DFT results

SrCa2BN3 (P4/mmm); r2SCAN shifted to the HSE06 gap; computed onset above band gap 1.01 eV; onset of direct absorption at 10 per μm 2.60 eV; direct absorption at 589 nm 2.7 per μm; efficiency of an ideal solar cell 0.5 μm thick by direct absorption 10.5 %
rhombohedral Ca2RhSi (R3m); r2SCAN+rVV10; shear modulus 12.2 GPa; Young's modulus 32.9 GPa; Poisson ratio 0.35; density 3.19 g/cm³; hydrostatic bulk modulus 32.8 GPa; universal anisotropy index 2.8
tetragonal magnesium hydride; r²SCAN; quadrupole coupling size (H) 0.038 MHz; highest NQR line (H) 0.034 MHz
tetragonal W2RuAl5 (P4/mmm), Sn substitutional on Al (next to 8 Al and 4 W), site fraction 1/20; MS1; density of states within about 0.4 eV of the Fermi level 0.596 states/eV per atom
orthorhombic BaCuScTe2Se (Cmcm), missing Ba atom; DD-RSH-CAM; transition level above valence band (0/-1) 0.01 eV; transition level below conduction band (0/-1) 1.21 eV; transition level above valence band (-1/-2) 0.06 eV; transition level below conduction band (-1/-2) 1.17 eV
cubic Zr6PdIn (Pm-3), neutral Zr-on-In antisite, 32-atom supercell, elemental reference states; r²SCAN; defect formation energy 1.6 eV
melilite-type Ba2MgGe2O7; r²SCAN; largest shear thickness coupling k2 0.7 %; largest clamped film e31f 0.16 C/m²; largest harvesting figure 0.4 GPa
tetragonal ordered YZn2Ga1.5Al0.5 (P-4m2); r²SCAN; field gradient Vzz (Y) 4.24 ×10²¹ V/m²; field gradient's asymmetry (Y) 0.24; field gradient Vzz (Al) -2.18 ×10²¹ V/m²; field gradient's asymmetry (Al) 0.00; quadrupole coupling size (Al) 7.74 MHz; highest NQR line (Al) 2.32 MHz
monoclinic HfO2 (111)/InTaO4 (11-1) junction; r2SCAN+rVV10; work of separation 2.66 J/m²; shortest distance across 1.96 Å; interface dipole 0.0537 eV
orthorhombic Tl2LaBr5 (Pnma); r²SCAN; electronic permittivity by r2SCAN 4.31
orthorhombic Ca3Sn5 (Cmcm); r²SCAN; states at Fermi level with spin-orbit coupling 0.37 per eV per atom
tetragonal YPd4As2 (P42/mnm); r²SCAN; density 9.21 g/cm³; energy above competing phases 9 meV/atom; cohesive energy 4.52 eV/atom; states at Fermi level 0.47 per eV per atom